Computed values

Compound  Symmetry  Theory  Result
monoclinic K2WO9P2  C2/c  r2SCAN  enthalpy of formation -2.43 eV atom⁻¹
cubic Au4AgSr  F-43m  r2SCAN  computed energy gap 0.00 eV